1. hexagonal DyY (P-6m2): MACE-MPA-0 (machine-learned potential) unit-cell volume (2 atoms) 64.18 Å³, volume per atom 32.09 Å³